First-principles data

According to r2SCAN+rVV10, NpY$_2$Cs$_2$Se$_6$ (C2/m, #12) has a splitting between the top valence band and the next same-spin band of 0.01 eV.